formula & symmetry & theory & result \\
\hline
CuScGeSe$_{3}$ & Cmcm, orthorhombic & DFT-r2SCAN & principal component of the electric field gradient at the copper site 1.11 ×10²¹ V/m²; asymmetry parameter η of the Cu EFG tensor 0.26; magnitude of the Cu quadrupole coupling constant 5.88 MHz; highest zero-field quadrupole resonance frequency of the Cu nuclei 2.97 MHz; principal component of the electric field gradient at the scandium site -1.26 ×10²¹ V/m²; asymmetry parameter η of the Sc EFG tensor 0.53 \\
YMgRh$_{4}$Sb$_{2}$ & R$\bar{3}$m, rhombohedral & DFT-r2SCAN & principal component of the electric field gradient at the antimony site 12.6 ×10²¹ V/m²; asymmetry parameter η of the Sb EFG tensor 0.00; magnitude of the Sb quadrupole coupling constant 165 MHz; highest zero-field quadrupole resonance frequency of the Sb nuclei 49.6 MHz \\
RaBiBS4 & C2/m & r²SCAN+rVV10 & principal component of the electric field gradient at the radium site 6.20 ×10²¹ V/m²; asymmetry parameter η of the Ra EFG tensor 0.03; principal component of the electric field gradient at the bismuth site -50.8 ×10²¹ V/m²; asymmetry parameter η of the Bi EFG tensor 0.49; magnitude of the Bi quadrupole coupling constant 518 MHz; highest zero-field quadrupole resonance frequency of the Bi nuclei 84.6 MHz \\
Ca2RhIr4B4 & Fmmm & DFT-r2SCAN & principal component of the electric field gradient at the boron site 0.89 ×10²¹ V/m²; asymmetry parameter η of the B EFG tensor 0.48; magnitude of the B quadrupole coupling constant 0.878 MHz; highest zero-field quadrupole resonance frequency of the B nuclei 0.456 MHz \\
CuFeAsO$_{6}$ & C2/c, monoclinic & r²SCAN+U & principal component of the electric field gradient at the arsenic site 1.62 ×10²¹ V/m²; asymmetry parameter η of the As EFG tensor 0.48; magnitude of the As quadrupole coupling constant 12.1 MHz; highest zero-field quadrupole resonance frequency of the As nuclei 6.30 MHz \\
Cu$_{3}$AuZn$_{2}$ & C2/c, monoclinic & DFT-r2SCAN & principal component of the electric field gradient at the zinc site -0.72 ×10²¹ V/m²; asymmetry parameter η of the Zn EFG tensor 0.84; magnitude of the Zn quadrupole coupling constant 2.13 MHz; highest zero-field quadrupole resonance frequency of the Zn nuclei 0.577 MHz \\
CaCuAl$_{4}$ & Cmcm, orthorhombic & DFT-r2SCAN & principal component of the electric field gradient at the calcium site 1.85 ×10²¹ V/m²; asymmetry parameter η of the Ca EFG tensor 0.04; magnitude of the Ca quadrupole coupling constant 1.82 MHz; highest zero-field quadrupole resonance frequency of the Ca nuclei 0.391 MHz; principal component of the electric field gradient at the copper site 0.77 ×10²¹ V/m²; asymmetry parameter η of the Cu EFG tensor 0.64 \\
Sr$_{2}$Co$_{2}$As$_{2}$N & C2/m, monoclinic & DFT-r2SCAN & principal component of the electric field gradient at the strontium site -1.90 ×10²¹ V/m²; asymmetry parameter η of the Sr EFG tensor 0.07; magnitude of the Sr quadrupole coupling constant 14.0 MHz; highest zero-field quadrupole resonance frequency of the Sr nuclei 2.34 MHz; principal component of the electric field gradient at the cobalt site 5.09 ×10²¹ V/m²; asymmetry parameter η of the Co EFG tensor 0.83 \\
imiterite (Ag$_{2}$HgS$_{2}$) & P2$_{1}$/c, monoclinic & DFT-r2SCAN & principal component of the electric field gradient at the silver site 13.4 ×10²¹ V/m²; asymmetry parameter η of the Ag EFG tensor 0.87; principal component of the electric field gradient at the sulfur site 9.30 ×10²¹ V/m²; asymmetry parameter η of the S EFG tensor 0.27; magnitude of the S quadrupole coupling constant 15.6 MHz; highest zero-field quadrupole resonance frequency of the S nuclei 7.90 MHz \\
Tb$_{2}$RuGe$_{2}$ & C2/m, monoclinic & DFT-r2SCAN & principal component of the electric field gradient at the ruthenium site 5.01 ×10²¹ V/m²; asymmetry parameter η of the Ru EFG tensor 0.88; magnitude of the Ru quadrupole coupling constant 55.7 MHz; highest zero-field quadrupole resonance frequency of the Ru nuclei 15.0 MHz \\
Ti$_{2}$AgC & R$\bar{3}$m, rhombohedral & DFT-r2SCAN & principal component of the electric field gradient at the carbon site 0.18 ×10²¹ V/m²; asymmetry parameter η of the C EFG tensor 0.00 \\
LaY$_{2}$Al$_{6}$ & P6/mmm, hexagonal & DFT-r2SCAN & principal component of the electric field gradient at the aluminum site 1.89 ×10²¹ V/m²; asymmetry parameter η of the Al EFG tensor 0.46; magnitude of the Al quadrupole coupling constant 6.70 MHz; highest zero-field quadrupole resonance frequency of the Al nuclei 1.93 MHz \\
Y2Cu3Zn & Fmmm & DFT-r2SCAN & principal component of the electric field gradient at the zinc site 8.14 ×10²¹ V/m²; asymmetry parameter η of the Zn EFG tensor 0.09; magnitude of the Zn quadrupole coupling constant 24.0 MHz; highest zero-field quadrupole resonance frequency of the Zn nuclei 7.19 MHz \\
CsSn$_{4}$O$_{8}$ & I4/m, tetragonal & DFT-r2SCAN & principal component of the electric field gradient at the cesium site 6.60 ×10²¹ V/m²; asymmetry parameter η of the Cs EFG tensor 0.00; magnitude of the Cs quadrupole coupling constant 0.548 MHz; highest zero-field quadrupole resonance frequency of the Cs nuclei 0.117 MHz; principal component of the electric field gradient at the tin site 6.67 ×10²¹ V/m²; asymmetry parameter η of the Sn EFG tensor 0.12 \\
Cs2Pu2O7 & C2/m & r²SCAN+U & principal component of the electric field gradient at the cesium site 3.68 ×10²¹ V/m²; asymmetry parameter η of the Cs EFG tensor 0.23; magnitude of the Cs quadrupole coupling constant 0.305 MHz; highest zero-field quadrupole resonance frequency of the Cs nuclei 0.065 MHz \\
Sc6RuAl3 & P21/m & DFT-r2SCAN & principal component of the electric field gradient at the ruthenium site -6.27 ×10²¹ V/m²; asymmetry parameter η of the Ru EFG tensor 0.78; magnitude of the Ru quadrupole coupling constant 69.7 MHz; highest zero-field quadrupole resonance frequency of the Ru nuclei 19.1 MHz \\